Within HSE12s, L12 Pt<sub>3</sub>Mn (No. 221) is found to have a unit cell volume (Z = 1) of 60.55 Å³.